According to r2SCAN+rVV10 shifted to the HSE06 gap, AlRbCs2Sb2 [Ibam, #72] has a calculated onset above band gap of 0.37 eV, an onset of direct absorption at 10 per μm of 2.06 eV, a direct absorption at 589 nm of 10 per μm and an efficiency of an ideal solar cell 0.5 μm thick by direct absorption of 21.0 %.
According to r2SCAN+U+rVV10 shifted to the HSE06 gap, PdCo2KCl8 [P-1, #2] has a calculated onset above band gap of 0.18 eV, an onset of direct absorption at 10 per μm of 2.07 eV, a direct absorption at 589 nm of 12 per μm and an efficiency of an ideal solar cell 0.5 μm thick by direct absorption of 25.5 %.
According to r2SCAN+rVV10 shifted to the HSE06 gap, C21H14N2O2 [P-1] has a calculated onset above band gap of 0.05 eV, an onset of direct absorption at 10 per μm of 1.94 eV and an efficiency of an ideal solar cell 0.5 μm thick by direct absorption of 23.4 %.
At the r2SCAN+rVV10 shifted to the HSE06 gap level, UPr2Ba3As6 [C2/m, #12] (remark: 4f levels left out) shows a calculated onset above band gap of 0.12 eV, an onset of direct absorption at 10 per μm of 1.39 eV, a direct absorption at 589 nm of 45 per μm and an efficiency of an ideal solar cell 0.5 μm thick by direct absorption of 27.4 %.
At the r2SCAN+rVV10 shifted to the HSE06 gap level, AlY3Te6 [Cmc21, #36] shows a calculated onset above band gap of 0.25 eV, an onset of direct absorption at 10 per μm of 2.67 eV, a direct absorption at 589 nm of 4.7 per μm and an efficiency of an ideal solar cell 0.5 μm thick by direct absorption of 21.8 %.
According to r2SCAN+rVV10 shifted to the HSE06 gap, NpLaCs2S4 [P-3m1, #164] has a calculated onset above band gap of 0.12 eV, an onset of direct absorption at 10 per μm of 2.12 eV, a direct absorption at 589 nm of 8.7 per μm and an efficiency of an ideal solar cell 0.5 μm thick by direct absorption of 27.8 %.
According to r2SCAN+rVV10 shifted to the HSE06 gap, Cs2GeSe4 [C2/m] has a calculated onset above band gap of 0.13 eV, an onset of direct absorption at 10 per μm of 3.23 eV, a direct absorption at 589 nm of 0.00 per μm and an efficiency of an ideal solar cell 0.5 μm thick by direct absorption of 7.8 %.
At the r2SCAN+rVV10 shifted to the HSE06 gap level, Bi3Ba6Sb [P21/c, #14] shows a calculated onset above band gap of 0.15 eV, an onset of direct absorption at 10 per μm of 1.74 eV, a direct absorption at 589 nm of 28 per μm and an efficiency of an ideal solar cell 0.5 μm thick by direct absorption of 27.9 %.
According to r2SCAN shifted to the HSE06 gap, AgIrF7 [Pnma] has a calculated onset above band gap of 0.01 eV, an onset of direct absorption at 10 per μm of 1.63 eV and an efficiency of an ideal solar cell 0.5 μm thick by direct absorption of 30.7 %.
According to r2SCAN+rVV10 shifted to the HSE06 gap, C14H17N3O4 [P-1, #2] has a calculated onset above band gap of 0.04 eV, an onset of direct absorption at 10 per μm of 3.13 eV, a direct absorption at 589 nm of 0.00 per μm and an efficiency of an ideal solar cell 0.5 μm thick by direct absorption of 2.7 %.
According to r2SCAN+rVV10 shifted to the HSE06 gap, GaHTe [Cm, #8] has a calculated onset above band gap of 0.79 eV, an onset of direct absorption at 10 per μm of 3.04 eV, a direct absorption at 589 nm of 0.00 per μm and an efficiency of an ideal solar cell 0.5 μm thick by direct absorption of 8.0 %.
According to r2SCAN+rVV10 shifted to the HSE06 gap, UPm6S12 [R-3, #148] (remark: 4f levels left out) has a calculated onset above band gap of 0.36 eV, an onset of direct absorption at 10 per μm of 2.80 eV, a direct absorption at 589 nm of 0.49 per μm and an efficiency of an ideal solar cell 0.5 μm thick by direct absorption of 15.1 %.
According to r2SCAN+U+rVV10 shifted to the HSE06 gap, GaTiI4 [C2/m] has a calculated onset above band gap of 0.31 eV, an onset of direct absorption at 10 per μm of 1.63 eV and an efficiency of an ideal solar cell 0.5 μm thick by direct absorption of 19.9 %.
At the r2SCAN+rVV10 shifted to the HSE06 gap level, C4H12Cu3N20 [P-1, #2] shows a calculated onset above band gap of 0.14 eV, an onset of direct absorption at 10 per μm of 2.85 eV, a direct absorption at 589 nm of 0.00 per μm and an efficiency of an ideal solar cell 0.5 μm thick by direct absorption of 10.6 %.
At the r2SCAN shifted to the HSE06 gap level, HfCe2Ca3P6 [C2/m, #12] shows a calculated onset above band gap of 0.70 eV, an onset of direct absorption at 10 per μm of 1.55 eV, a direct absorption at 589 nm of 60 per μm and an efficiency of an ideal solar cell 0.5 μm thick by direct absorption of 13.4 %.
According to r2SCAN+U+rVV10 shifted to the HSE06 gap, CrFrBr3 [C2/m, #12] has a calculated onset above band gap of 0.27 eV, an onset of direct absorption at 10 per μm of 4.78 eV, a direct absorption at 589 nm of 0.00 per μm and an efficiency of an ideal solar cell 0.5 μm thick by direct absorption of 4.4 %.
At the r2SCAN+rVV10 shifted to the HSE06 gap level, SnAl2BaS6 [C2/c, #15] shows a calculated onset above band gap of 0.09 eV, an onset of direct absorption at 10 per μm of 2.57 eV, a direct absorption at 589 nm of 2.2 per μm and an efficiency of an ideal solar cell 0.5 μm thick by direct absorption of 25.4 %.
According to r2SCAN shifted to the HSE06 gap, NaLi2YBi2 [P-3m1] has a calculated onset above band gap of 0.96 eV, an onset of direct absorption at 10 per μm of 1.55 eV, a direct absorption at 589 nm of 47 per μm and an efficiency of an ideal solar cell 0.5 μm thick by direct absorption of 1.1 %.
At the r2SCAN shifted to the HSE06 gap level, PuBiY2O8 [Cmmm, #65] shows a calculated onset above band gap of 0.00 eV, an onset of direct absorption at 10 per μm of 1.24 eV, a direct absorption at 589 nm of 12 per μm and an efficiency of an ideal solar cell 0.5 μm thick by direct absorption of 31.5 %.
At the r2SCAN+rVV10 shifted to the HSE06 gap level, PdCu2Cs2Br6 [C2/m, #12] shows a calculated onset above band gap of 0.18 eV, an onset of direct absorption at 10 per μm of 1.98 eV and an efficiency of an ideal solar cell 0.5 μm thick by direct absorption of 23.1 %.
At the r2SCAN+rVV10 shifted to the HSE06 gap level, Ca4SbAsBr2 [P2/m, #10] shows a calculated onset above band gap of 0.21 eV, an onset of direct absorption at 10 per μm of 2.51 eV, a direct absorption at 589 nm of 1.9 per μm and an efficiency of an ideal solar cell 0.5 μm thick by direct absorption of 23.7 %.
At the r2SCAN shifted to the HSE06 gap + spin-orbit coupling level, PbSr4Se5 [I4/m, #87] shows a calculated onset above band gap of 0.00 eV, an onset of direct absorption at 10 per μm of 2.26 eV, a direct absorption at 589 nm of 0.00 per μm and an efficiency of an ideal solar cell 0.5 μm thick by direct absorption of 17.2 %.
At the r2SCAN+rVV10 shifted to the HSE06 gap level, Sc2GeTe4 [C2/m, #12] shows a calculated onset above band gap of 0.47 eV, an onset of direct absorption at 10 per μm of 1.84 eV, a direct absorption at 589 nm of 42 per μm and an efficiency of an ideal solar cell 0.5 μm thick by direct absorption of 17.3 %.